Crystal & Space group & System & Method & Remark & Result \\
\hline
Sr2Ca2Bi2Se & I4/mmm & holes & r2SCAN+SOC & The undoped crystal's own electrons and holes change the coefficient by 10 μV/K or more up to 10¹⁸ per cm³ at 900 K, and the second set's often at heavier doping and lower temperature too. Those values hang on the gap, and on giving electrons and holes the same relaxation time. r2SCAN usually makes a gap too narrow. HSE06 gives these bands a gap of 0.48 eV & highest power factor normalised by the relaxation time at 300 K 3.1 ×10¹⁰ W/(m K² s); highest power factor normalised by the relaxation time at 600 K 10 ×10¹⁰ W/(m K² s); highest power factor normalised by the relaxation time at 900 K 17 ×10¹⁰ W/(m K² s) \\
CuIn$_5$Se$_4$S$_4$ & P$\bar{4}$2m & hole transport & r2SCAN+SOC & The undoped crystal's own electrons and holes change the coefficient by 10 μV/K or more up to 10¹⁹ per cm³ at 600 K and up to 10²⁰ at 900 K, and the second set's often at heavier doping and lower temperature too. Those values, of which some even have their sign reversed, hang on the gap, and on giving electrons and holes the same relaxation time. r2SCAN usually makes a gap too narrow. HSE06 gives these bands a gap of 1.34 eV; The holes are so heavy that they may hop rather than move in bands, which the calculation assumes & highest power factor normalised by the relaxation time at 900 K 16 ×10¹⁰ W/(m K² s) \\
hambergite (Be$_2$(BO$_3$)(OH)) & - & hole transport & r2SCAN+SOC & - & highest power factor normalised by the relaxation time at 300 K 6.7 ×10¹⁰ W/(m K² s); highest power factor normalised by the relaxation time at 600 K 11 ×10¹⁰ W/(m K² s); highest power factor normalised by the relaxation time at 900 K 13 ×10¹⁰ W/(m K² s) \\
SrAlGeF & P4/nmm & electron carriers & r2SCAN+SOC & The undoped crystal's own electrons and holes change the coefficient by 10 μV/K or more up to 10²⁰ per cm³ at 300 K, up to 10²⁰ at 600 K and up to 10²⁰ at 900 K, and the second set's often at heavier doping and lower temperature too. Those values, of which some even have their sign reversed, hang on the overlap, and on giving electrons and holes the same relaxation time. r2SCAN can close a real gap. HSE06 gives these bands no gap & highest power factor normalised by the relaxation time at 300 K 5.5 ×10¹⁰ W/(m K² s); highest power factor normalised by the relaxation time at 600 K 19 ×10¹⁰ W/(m K² s); highest power factor normalised by the relaxation time at 900 K 35 ×10¹⁰ W/(m K² s) \\
MgZn3O4 & Cm & holes & r2SCAN+SOC & - & highest power factor normalised by the relaxation time at 300 K 15 ×10¹⁰ W/(m K² s); highest power factor normalised by the relaxation time at 600 K 39 ×10¹⁰ W/(m K² s); highest power factor normalised by the relaxation time at 900 K 56 ×10¹⁰ W/(m K² s) \\
Ba$_8$As$_5$F & I$\bar{4}$ & electron carriers & r2SCAN+SOC & - & peak thermoelectric power factor per relaxation time at 600 K for a thermopower magnitude of 100 μV/K or more 9.5 ×10¹⁰ W/(m K² s) \\
platinum germanide (Pt$_2$Ge$_3$) & Pnma & electron carriers & r2SCAN+SOC & The undoped crystal's own electrons and holes change the coefficient by 10 μV/K or more up to 10²¹ per cm³ at 300 K, up to 10²¹ at 600 K and up to 10²¹ at 900 K, and the second set's often at heavier doping and lower temperature too. Those values hang on the overlap, and on giving electrons and holes the same relaxation time & highest power factor normalised by the relaxation time at 300 K 0.43 ×10¹⁰ W/(m K² s); highest power factor normalised by the relaxation time at 600 K 0.70 ×10¹⁰ W/(m K² s); highest power factor normalised by the relaxation time at 900 K 0.70 ×10¹⁰ W/(m K² s) \\
CsGaHP$_3$O$_{10}$ & C2 & electron carriers & r2SCAN+SOC & - & highest power factor normalised by the relaxation time at 300 K 2.9 ×10¹⁰ W/(m K² s); highest power factor normalised by the relaxation time at 600 K 8.1 ×10¹⁰ W/(m K² s); highest power factor normalised by the relaxation time at 900 K 15 ×10¹⁰ W/(m K² s) \\
In4S3 & Pnnm & electrons & r2SCAN+SOC & The undoped crystal's own electrons and holes change the coefficient by 10 μV/K or more up to 10¹⁸ per cm³ at 900 K, and the second set's often at heavier doping and lower temperature too. Those values hang on the gap, and on giving electrons and holes the same relaxation time. r2SCAN usually makes a gap too narrow. HSE06 gives these bands a gap of 1.03 eV & highest power factor normalised by the relaxation time at 300 K 5.7 ×10¹⁰ W/(m K² s); highest power factor normalised by the relaxation time at 600 K 18 ×10¹⁰ W/(m K² s); highest power factor normalised by the relaxation time at 900 K 32 ×10¹⁰ W/(m K² s) \\
kesterite copper zinc germanium sulfide & - & electron carriers & r2SCAN+SOC & The undoped crystal's own electrons and holes change the coefficient by 10 μV/K or more up to 10¹⁸ per cm³ at 900 K, and the second set's often at heavier doping and lower temperature too. Those values hang on the gap, and on giving electrons and holes the same relaxation time. r2SCAN usually makes a gap too narrow. HSE06 gives these bands a gap of 1.91 eV & peak thermoelectric power factor per relaxation time at 300 K for a thermopower magnitude of 100 μV/K or more 5.1 ×10¹⁰ W/(m K² s) \\
BaSrInNbO$_6$ & F$\bar{4}$3m & electron carriers & HSE06+SOC & - & highest power factor normalised by the relaxation time at 300 K 31 ×10¹⁰ W/(m K² s); highest power factor normalised by the relaxation time at 600 K 44 ×10¹⁰ W/(m K² s); highest power factor normalised by the relaxation time at 900 K 48 ×10¹⁰ W/(m K² s) \\
YScO$_3$ (yttrium scandate) & P6$_3$cm & electron carriers & HSE06+SOC & - & highest power factor normalised by the relaxation time at 300 K 19 ×10¹⁰ W/(m K² s); highest power factor normalised by the relaxation time at 600 K 38 ×10¹⁰ W/(m K² s); highest power factor normalised by the relaxation time at 900 K 56 ×10¹⁰ W/(m K² s) \\